First-principles data

Formula  Symmetry  Method  Result
Cu2LaNaSb2  P-6m2  r2SCAN  unit-cell volume (Z = 1) 149.8 Å³
Heusler Ag2LaIn  -  WC  conventional cell volume (16 atoms) 360.3 Å³